Calculations on Hf3TiN (No. 38) with PBEsol (remark: doubtful: it relaxed to a cell whose proportions differ from the given one's by over 8%) yield a unit cell volume (10 atoms) of 171.7 Å³.

With PBEsol, we obtain for α-quartz-type gallium(III) arsenate (No. 152) a unit cell volume of 247.8 Å³ and a number of formula units Z of 3.